Hf2InC MAX phase (space group P63/mmc) by DFT (PBEsol) => unit cell volume (8 atoms) 138.1 Å³
Sn<sub>2</sub>Ge<sub>2</sub>STe<sub>3</sub> (space group #8) by DFT (PBEsol) => volume of the conventional unit cell 425.6 Å³, number of atoms in the cell 16